Calculated properties

PtCaSb (space group #62)
functional: r2SCAN
percent change of axes for 1 percent of volume (a): 0.52
percent change of axes for 1 percent of volume (b): 0.26
percent change of axes for 1 percent of volume (c): 0.22